DFT results

crystal  symmetry  system  functional  coherence (tunnelling) conductivity normalised to total κ_L at 600 K (BTE, MLIP force constants) [%]  relative contribution of four-phonon processes to the scattering of heat-carrying modes at 600 K, from the Boltzmann transport equation with a machine-learned potential [%]  Λ_50 at 600 K (phonon BTE, MLIP) [nm]
V2Be2MgO8  P-3c1, no. 165  temperature: 600  Boltzmann equation in PET-MAD, on a structure that the potential relaxed and DFT didn't  11  9  13.4